At the r²SCAN level, monoclinic Sn₅B₂O₁₃ [P2, No. 3] shows a total spin moment per formula unit of 0.00 μB. At the r²SCAN level, Mg2RuO4 [P4122] shows a total spin moment per formula unit of 0.00 μB. According to r2SCAN+rVV10, orthorhombic Cs₃(OH)₃·2H₂O [Imm2, No. 44] has a total spin moment per formula unit of 0.00 μB. At the r2SCAN+U level, SrLaMnFeO6 [R3] shows a total spin moment per formula unit of 8.0 μB. According to LDA, cubic Ca₂ScRuO₆ [Fm3̄m, No. 225] (remark: not the ground state) has a total spin moment per formula unit of 1.12 μB. According to revTPSS, tetragonal CoNiAl₂ [P4/mmm, No. 123] has a total spin moment per formula unit of 0.62 μB. According to r²SCAN, orthorhombic RuCoRh [Pmm2, No. 25] (remark: another spin order may be lower) has a total spin moment per formula unit of 2.26 μB. According to WC, tetragonal Mn₄Pd₄Ge [I4/mmm, No. 139] (remark: not the ground state) has a total spin moment per formula unit of 16.20 μB. At the r²SCAN level, TaMnCo2B6 [Amm2] shows a total spin moment per formula unit of 0.00 μB. At the PBEsol level, Sr2FeNbO6 [P4/mmm] (remark: other calculations of this phase find no net moment) shows a total spin moment per formula unit of 3.66 μB. At the r2SCAN+rVV10 level, hexagonal BaGa(BO₃)F₂ [P6₃/m, No. 176] shows a total spin moment per formula unit of 0.00 μB. At the r²SCAN level, cubic rubidium perchlorate shows a total spin moment per formula unit of 0.00 μB. At the r²SCAN level, cubic Li₂CuSi [F4̄3m, No. 216] shows a total spin moment per formula unit of 0.00 μB. At the HSE06 level, Ca2FeMoO6 [P21/c] (remark: doubtful) shows a total spin moment per formula unit of 4.0 μB. At the r2SCAN+D4 level, monoclinic TaTe₃ [P2₁/m, No. 11] shows a total spin moment per formula unit of 0.00 μB. At the PBE level, hexagonal CeCo₃Si₂ [P6/mmm, No. 191] shows a total spin moment per formula unit of 0.00 μB.